Calculated properties

SrSnGe in P3m1 by r2SCAN meta-GGA -> permittivity at 633 nm (ε1) 22, permittivity at 633 nm (ε2) 18
Sr2Ag4Zn3 in Fmmm by r2SCAN meta-GGA -> states at the Fermi level per eV per atom of its element (Sr 4d) 0.81, states at the Fermi level per eV per atom of its element (Ag 4d) 0.036, states at the Fermi level per eV per atom of its element (Zn 3d) 0.007
Ce3Pb3Sn4 in Cmmm by r2SCAN meta-GGA -> mean Bader charge (Ce) 1.33 e, mean Bader charge (Pb) -0.40 e, mean Bader charge (Sn) -0.70 e
MgTiF6 in Fm-3m by HSE06 hybrid DFT -> calculated smallest direct gap 6.775 eV